Pt3CuAg2 (space group P-3m1) was studied in r2SCAN, where its Pt-5d N(E_F) per eV per Pt atom equals 0.52, its Cu-3d N(E_F) per eV per Cu atom equals 0.14 and its Ag-4d N(E_F) per eV per Ag atom equals 0.036.
Within r2SCAN, HfPdAg (space group P4/nmm) is found to have a volume per atom of 17.7 Å³/atom.
Within r2SCAN, TcSi (space group P213) is found to have an ε_2^inter(3 eV) of 14 and an ε_2^inter(5 eV) of 9.9.
Within r2SCAN, Ir2Zn3 (space group P-3m1) (remark: doubtful) is found to have a density of states N(E) averaged over approximately E_F ± 0.2 eV of 0.519 states/eV per atom.
Within r²SCAN+rVV10, I4/mmm ZrAl3(001)/Fm-3m Au(111), lattice match 3 is found to have an interfacial work of separation of 2.96 J m⁻², a shortest film–substrate distance of 2.49 Å and a junction contact potential of -1.00 eV.
Within r²SCAN+U, GaCrF6 (space group R-3) (at 300 K) is found to have a κ_L ∥ a (within one 100 nm grain) of 8.1 W/mK, a lattice thermal conductivity along the b axis within a single 100 nm grain of 8.1 W/mK and a lattice thermal conductivity along the c axis within a single 100 nm grain of 12 W/mK.
Within r2SCAN, Ta2Ru5Co (space group P4/mmm) (+3% biaxial strain in the (100) plane, other dimensions held) is found to have a density of states N(E) averaged over approximately E_F ± 0.2 eV of 1.180 states/eV per atom, a strain energy E_s of 46.22 meV atom⁻¹ and a direction-averaged in-plane stress σ_ip (positive for tension) of 16.39 GPa.
stannite CuZn2InS4 was studied in r²SCAN shifted to the HSE06 gap, where its long-wavelength refractive index equals 2.44, its optical dielectric constant equals 5.97, its refractive index at 589 nm equals 2.72, its long-wavelength refractive-index anisotropy equals 0.026, its Δn at 589 nm equals 0.090 and its direct absorption onset at α = 1 μm⁻¹ equals 2.08 eV.
The (001) facet of PbGaO(BO3) (space group Pnma) (O-terminated, with Pb, B, 2 O, O and 2 Ga beneath, from the bulk band edges) was studied in r2SCAN, where its conduction band minimum below the vacuum level equals 3.91 eV.
ScNi4Cu (space group F-43m) (at 2 GPa) was studied in MACE-MPA-0 (machine-learned potential), where its lowest optical-branch frequency at the BZ center (negative for an imaginary mode) equals 106.6 cm^-1.
Within HSE06, Li6CoCl8 (space group Fm-3m) is found to have a computed energy gap of 4.41 eV.
InWN2 (space group P-6m2) (spin-orbit: if heavy) was studied in Eliashberg theory (on r²SCAN's linear response, with PBEsol's spin-orbit correction), where its r2SCAN superconducting transition temperature from isotropic Eliashberg theory including any spin-orbit correction equals 0.0 K, its T_c (anisotropic Eliashberg, r2SCAN, any SOC correction included) equals 0.0 K, its r2SCAN electron-phonon coupling constant λ including any spin-orbit correction equals 0.27, its logarithmic moment ω_log of the Eliashberg spectral function at the r2SCAN level, after any spin-orbit correction equals 31.4 meV, its r2SCAN electronic specific heat coefficient γ, including any spin-orbit correction equals 2.09 mJ/(mol K²) and its λ_ep⟨(ħω)²⟩ in r²SCAN, including any correction for spin–orbit coupling equals 603 meV².